DFT (r2SCAN) run on Rh7Ga8 intermetallic (space group #139) finished: formation energy from the elements = -0.65 eV per atom
r2SCAN+rVV10 run on Rb2Ge2Se5 (space group #15), temperature: 200 finished: maximum directional lattice thermal conductivity at 200 K from the Boltzmann transport equation with r2SCAN = 0.41 W/m·K, κL (avg., isotopically pure, 200 K, r2SCAN-BTE) = 0.32 W/m·K, relative weight of four-phonon processes in the scattering of heat-conducting phonons at 200 K (r2SCAN Boltzmann transport) = 15 %, κ-weighted median phonon MFP (r2SCAN, BTE, 200 K) = 12.0 nm, lattice thermal conductivity along the a axis at 200 K from the Boltzmann transport equation with r2SCAN = 0.36 W/m·K, κph(200 K) parallel to b from the Peierls–Boltzmann equation at the r²SCAN level = 0.27 W/m·K
DFT (PBE) run on Cd3STe2 (space group #119) finished: calculated band gap = 0.48 eV
DFT (r2SCAN) run on SrSn3 intermetallic (space group #221) finished: hyperbolic window width ΔE = 0.00 eV, C*ab = 2, L* = 93, a* (redness/greenness) = -1, colour coordinate b* = 2, smallest principal value of ħω_p = 4.70 eV